Ga5Al3N5As3 (Pm) by PET-OMat-S (machine-learned potential) => lowest optical phonon frequency at Γ (imaginary shown as negative) 60.62 1/cm
SrMg2PtSn (I4mm) by r²SCAN => unscreened Drude plasma frequency ħω_p 4.75 eV, lowest unscreened intraband plasma energy over electric-field directions 3.94 eV, lowest plasmon excitation energy 10.85 eV, negative of the ratio of the real to the imaginary part of the permittivity at 633 nm 0.39, percentage of solar radiation absorbed by an opaque slab 41 %, visible light transmittance of a 10 nm film 31 %
Ta5Se8 (P63/mmc), gap: HSE06, wavelength: 193, period: 100, width: 30, height: 150 by r²SCAN+rVV10, with independent particles => film refractive index at 193 nm 2.29, k_film(193 nm) 2.13
W (111) [Im-3m]/La2O3 (0001) [P-3m1] junction by r²SCAN+rVV10 => minimum distance across the interface d_min 1.96 Å, potential step due to the interface dipole 1.40 eV
Ni2TaGa (Fm-3m) by r²SCAN (remark: metallic, and in good metals electrons carry most of the heat) => ratio of bulk modulus to shear modulus 4.19, longitudinal sound velocity 4.90 km/s, S-wave velocity VS 2.09 km/s, Debye sound velocity vD 2.36 km/s, Debye temperature 299 K, glass limit of κ_lat 0.91 W m⁻¹ K⁻¹
In2TeSe2 (C2/m), mobile electrons by HSE06 with spin–orbit coupling => Seebeck coefficient at 600 K and a carrier concentration of 1e+18 cm⁻³ -521 μV K⁻¹, Seebeck coefficient at 600 K and a carrier concentration of 1e+19 cm⁻³ -331 μV K⁻¹, Seebeck coefficient at 600 K and a carrier concentration of 1e+20 cm⁻³ -178 μV K⁻¹, Seebeck coefficient at 600 K and a carrier concentration of 1e+21 cm⁻³ -70 μV K⁻¹
Ru2SrBa3O9 (010) surface (C2/c), 2 Ba (out of Ba2Ru2) termination above 2 O, 2 O, 2 Ru (out of Ba2Ru2) and 4 O by r²SCAN => perpendicular relaxation of the outermost barium atoms away from the slab's central plane -0.28 Å
Pd5CoLa3Sr3As6 (P31m) by r²SCAN => modulus of rigidity (G) 38 GPa, elastic modulus 98 GPa
cubic perovskite HgCsF3 by r²SCAN => frequency of the strongest IR mode 353 1/cm, integrated intensity of the strongest infrared absorption band 633 km/mol, total IR intensity 1109 km/mol, highest longitudinal-optic (LO) polar mode frequency 412 1/cm
SnRh2La (R-3m) by r²SCAN => reflectance at 450 nm 53 %, reflectance at 550 nm 55 %, reflectance at 633 nm 54 %, reflectance at 650 nm 53 %
amorphous gallium-germanium-tellurium-selenium (8 at.% Ga, 13 at.% Ge, 41.1 at.% Te and 37.9 at.% Se) by r²SCAN+D3 (remark: a learned potential made the glass) => ΔE_form -0.121 eV per atom
RhSi (P21/c) by HSE06 with spin–orbit coupling => intrinsic σ/τ along the most conductive axis at 300 K 33 ×10¹⁸ per Ω m s, intrinsic σ/τ along the most conductive axis at 600 K 36 ×10¹⁸ per Ω m s, intrinsic σ/τ along the most conductive axis at 900 K 42 ×10¹⁸ per Ω m s, second-largest eigenvalue of the σ/τ tensor at zero doping and 300 K 25 ×10¹⁸ per Ω m s, second-largest eigenvalue of the σ/τ tensor at zero doping and 600 K 25 ×10¹⁸ per Ω m s, second-largest eigenvalue of the σ/τ tensor at zero doping and 900 K 27 ×10¹⁸ per Ω m s
SrGa2O4 (P21/c), electrons by r²SCAN with spin–orbit coupling => Seebeck coefficient at 300 K and a carrier concentration of 1e+18 cm⁻³ -366 μV K⁻¹, Seebeck coefficient at 300 K and a carrier concentration of 1e+19 cm⁻³ -179 μV K⁻¹, Seebeck coefficient at 300 K and a carrier concentration of 1e+20 cm⁻³ -52 μV K⁻¹
TlLuS2 (R-3m) by r²SCAN => mean atomic volume 25 Å3/atom
Ba2Ca2Ni3C5 (C2/m) by r²SCAN => (ρλ)_max (worst transport axis) 281 ×10⁻¹⁶ Ω m²
In7Pt2Nd (I4/mmm) by r²SCAN+rVV10 => mean atomic volume 23 Å3/atom
V6GeSn (Pm-3) by HSE => calculated band gap Eg 0.0 eV
Ni7MnAs2Te2 (I4/mmm) by r²SCAN => mean atomic volume 15 Å3/atom
wurtz-stannite MgCu2SiS4, Va(S) defect, site 2a: 0 0.36 0.89 by HSE (remark: further charges may be stable) => charge-state transition level (2+/0) referenced to the VBM 0.33 eV, charge-state transition level (2+/0) under the CBM 2.74 eV, charge-state transition level (0/-) referenced to the VBM 2.31 eV, charge-state transition level (0/-) under the CBM 0.75 eV, charge-state transition level (-/2-) referenced to the VBM 2.68 eV, charge-state transition level (-/2-) under the CBM 0.38 eV
hafnium silicon selenide (HfSiSe) (P4/nmm) by r²SCAN with spin–orbit coupling (remark: The undoped crystal's own electrons and holes change the coefficient by 10 μV/K or more up to 10²¹ per cm³ at 300 K, up to 10²¹ at 600 K and up to 10²¹ at 900 K, and the second set's often at heavier doping and lower temperature too. Those values, of which some even have their sign reversed, hang on the overlap, and on giving electrons and holes the same relaxation time. r2SCAN can close a real gap. HSE06 gives these bands no gap) => a-axis electrical conductivity per relaxation time σ/τ of the undoped material at 300 K 330 ×10¹⁸ per Ω m s, a-axis electrical conductivity per relaxation time σ/τ of the undoped material at 600 K 330 ×10¹⁸ per Ω m s, a-axis electrical conductivity per relaxation time σ/τ of the undoped material at 900 K 330 ×10¹⁸ per Ω m s, conductivity-to-relaxation-time ratio (undoped, c direction, 300 K) 27 ×10¹⁸ per Ω m s, conductivity-to-relaxation-time ratio (undoped, c direction, 600 K) 28 ×10¹⁸ per Ω m s, conductivity-to-relaxation-time ratio (undoped, c direction, 900 K) 30 ×10¹⁸ per Ω m s
ZnIrRhTa (I-4m2) by r²SCAN => E_f -0.7 eV per atom
Tl3CuF6 (I4/mmm) by r²SCAN+U => magnitude of the Cu spin magnetic moment with spin-orbit coupling 0.73 Bohr magnetons
MnAg2SiS4 (I-42m), up-up-down spin configuration by LDA+U => magnetic moment 0.2 μ_B/atom
cyclopentadienylcesium (C5H5Cs) (Pnma), mobile electrons by HSE06 with spin–orbit coupling => Seebeck coefficient at 300 K and a carrier concentration of 1e+18 cm⁻³ -598 μV K⁻¹, Seebeck coefficient at 300 K and a carrier concentration of 1e+19 cm⁻³ -401 μV K⁻¹, Seebeck coefficient at 300 K and a carrier concentration of 1e+20 cm⁻³ -209 μV K⁻¹, Seebeck coefficient at 300 K and a carrier concentration of 1e+21 cm⁻³ -67 μV K⁻¹